{"compound": "CH5ClNO3PZn", "space_group": "#14", "method": "r2SCAN+rVV10", "cell volume [Å³]": 561.6, "number of formula units Z": 4, "volume per atom [Å³]": 10.80}
{"compound": "CaBiN", "space_group": "Pmmn", "method": "SCAN+rVV10", "cell volume (Z = 2) [Å³]": 127.8}
{"compound": "NaCu3S2", "space_group": "#122", "method": "r2SCAN+rVV10", "volume of the unit cell (48 atoms) [Å³]": 799.7, "volume per atom [Å³]": 16.66}
{"compound": "ScRu5Al4", "space_group": "#123", "method": "r2SCAN meta-GGA", "unit cell volume (10 atoms) [Å³]": 138.8, "volume per atom [Å³]": 13.88}
{"compound": "ScMnRh2", "space_group": "#123", "method": "HSE06 hybrid DFT", "volume of the unit cell [Å³]": 61.45, "number of formula units Z": 1}
{"compound": "Pt4NiAlCo4", "space_group": "#65", "method": "r2SCAN meta-GGA", "unit-cell volume (Z = 2) [Å³]": 261.8, "volume per atom [Å³]": 13.09}
{"compound": "ZrPt2O6", "space_group": "#162", "method": "GGA-PBEsol", "unit cell volume [Å³]": 102.6, "number of atoms in the cell": 9}
{"compound": "BaMgPtGe2", "space_group": "#119", "method": "GGA-PBEsol", "conventional cell volume (Z = 2) [Å³]": 215.3}
{"compound": "CaYCo2Al", "space_group": "#44", "method": "GGA-PBEsol", "cell volume V (Z = 2) [Å³]": 180.7}
{"compound": "Cu3BiS4", "space_group": "P-43m", "method": "r2SCAN meta-GGA", "unit cell volume (Z = 1) [Å³]": 161.9}
{"compound": "tellurium disulfide (TeS2)", "space_group": "#92", "method": "r2SCAN meta-GGA", "volume of the conventional unit cell [Å³]": 333.2, "number of formula units Z": 4}
{"compound": "Sb8Te", "space_group": "#164", "method": "r2SCAN+D4", "cell volume V (Z = 1) [Å³]": 265.9}
{"compound": "Ba5Lu2Hf5O18", "space_group": "P21", "method": "HSE06 hybrid DFT", "unit cell volume (Z = 2) [Å³]": 860.4, "volume per atom [Å³]": 14.34}
{"compound": "ferric vanadate (FeVO4)", "space_group": "#5", "method": "r2SCAN+U", "conventional cell volume [Å³]": 274.8, "number of atoms in the cell": 24, "volume per atom [Å³]": 11.45}
{"compound": "NbRhGa2", "space_group": "P4/mmm", "method": "r2SCAN meta-GGA", "volume of the conventional unit cell [Å³]": 59.72, "number of formula units Z": 1}
{"compound": "Zr2TiC3", "space_group": "#139", "method": "GGA-PBE", "volume of the unit cell [Å³]": 146.5, "number of formula units Z": 2}
{"compound": "ZnCd3S2Te2", "space_group": "Fmm2", "method": "r2SCAN meta-GGA", "unit-cell volume [Å³]": 906.9, "number of atoms in the cell": 32}
{"compound": "ZrW2B4", "space_group": "#71", "method": "GGA-PBEsol", "unit-cell volume (Z = 2) [Å³]": 141.5}
{"compound": "Zn2WO4", "space_group": "#15", "method": "PBE0", "unit cell volume (28 atoms) [Å³]": 381.1, "volume per atom [Å³]": 13.61}
{"compound": "HfGeSn3S5Se5", "space_group": "P3m1", "method": "PBE+D3(BJ)", "unit cell volume (Z = 1) [Å³]": 345.3}
{"compound": "PbCrF6", "space_group": "#166", "method": "r2SCAN meta-GGA", "unit-cell volume (hexagonal axes) [Å³]": 305.9, "number of formula units Z": 3}
{"compound": "VW3Si8", "space_group": "#71", "method": "PET-OMat-S (machine-learned potential)", "unit-cell volume (Z = 2) [Å³]": 324.0, "volume per atom [Å³]": 13.50}
{"compound": "CuCd2GaTe4", "space_group": "Pmn21", "method": "GGA-PBEsol", "cell volume V (16 atoms) [Å³]": 485.6}
{"compound": "ScGa3Al2", "space_group": "#164", "method": "r2SCAN meta-GGA", "unit-cell volume (12 atoms) [Å³]": 202.9}
{"compound": "Ga6P3AsSb2", "space_group": "#156", "method": "PET-OMAD-S (machine-learned potential)", "unit cell volume (12 atoms) [Å³]": 277.7}
{"compound": "Li2PrAlO4", "space_group": "#121", "method": "DFT-LDA", "unit cell volume (16 atoms) [Å³]": 168.3, "volume per atom [Å³]": 10.52}
{"compound": "K2NaBiF6", "space_group": "#123", "method": "GGA-PBEsol", "volume of the unit cell [Å³]": 187.2, "number of formula units Z": 1}
{"compound": "PrSn3", "space_group": "#221", "method": "r2SCAN+rVV10", "cell volume (4 atoms) [Å³]": 107.4}
{"compound": "ThTaN3", "space_group": "#63", "method": "r2SCAN meta-GGA", "unit cell volume (Z = 4) [Å³]": 260.2}
{"compound": "cubic perovskite lanthanum scandate", "method": "DFT-LDA", "cell volume V (Z = 1) [Å³]": 63.75}
{"compound": "CaLaC4", "space_group": "#123", "method": "r2SCAN meta-GGA", "unit-cell volume [Å³]": 99.54, "number of formula units Z": 1}
{"compound": "InGa3Sb4", "space_group": "P3m1", "method": "GGA-PBEsol", "unit cell volume [Å³]": 481.1, "number of formula units Z": 2}